First-principles data

Task: estimate the r²SCAN+rVV10 result for Rb$_{2}$CaSn$_{2}$S$_{4}$ in C2/m, No. 12.
Answer: average electron effective mass 0.43 mₑ

Q: What does r²SCAN+rVV10 give for SiP in R$\bar{3}$m, No. 166?
A: The average electron effective mass is 0.41 mₑ.

Task: estimate the r²SCAN result for CsCuCdO2 in P2/c.
Answer: average electron effective mass 0.88 mₑ

Q: What does r²SCAN+U give for LiWP$_{2}$O$_{7}$ in P2$_{1}$, No. 4?
A: The average electron effective mass is 0.52 mₑ.

Q: What does r²SCAN+U give for CoGaF5 in C2/c?
A: The average electron effective mass is 4.90 mₑ.

Task: estimate the r²SCAN result for double perovskite LiLa$_{2}$ReO$_{6}$.
Answer: average electron effective mass 10.00 mₑ

Task: estimate the TM result for HfSeH$_{2}$ in R3m, No. 160.
Answer: average electron effective mass 0.31 mₑ

Q: What does r²SCAN give for T′-Sm$_{2}$CuO$_{4}$?
A: The average electron effective mass is 0.83 mₑ.

Q: What does r²SCAN+U give for CoSbAsO$_{6}$ in P$\bar{3}$1c, No. 163?
A: The average electron effective mass is 0.32 mₑ.

Task: estimate the r²SCAN+rVV10 result for C$_{8}$H$_{14}$N$_{4}$O in P$\bar{1}$, No. 2.
Answer: average electron effective mass 5.90 mₑ

Q: What does r²SCAN+rVV10 give for Fr$_{2}$PtPo$_{2}$ in Immm, No. 71?
A: The average electron effective mass is 0.49 mₑ.

Task: estimate the r²SCAN result for NaCuHfS$_{3}$ in P2$_{1}$/m, No. 11.
Answer: average electron effective mass 0.65 mₑ

Q: What does r²SCAN give for K$_{3}$Al$_{2}$(AsO$_{4}$)$_{3}$ in Pna2$_{1}$, No. 33?
A: The average electron effective mass is 0.55 mₑ.

Task: estimate the r²SCAN+rVV10 result for Hg$_{2}$GeSe$_{4}$ in I$\bar{4}$, No. 82.
Answer: average electron effective mass 0.10 mₑ

Task: estimate the r²SCAN+rVV10 result for C26H36MnN2O14 in P-1.
Answer: average electron effective mass 19.00 mₑ

Task: estimate the WC result for Cs$_{2}$PdS$_{2}$ in Immm, No. 71 (remark: doubtful).
Answer: average electron effective mass 1.11 mₑ